Calculated properties

Crystal  Space group  System  Theory  Lowest optical phonon at the zone centre (negative if imaginary) [cm⁻¹]
As₄In₅Sb  I4̄m2, no. 119  under uniaxial strain of +2.4% in the [001] direction, other dimensions fixed  PET-OMAD-S+D3(BJ) (machine-learned potential)  36.59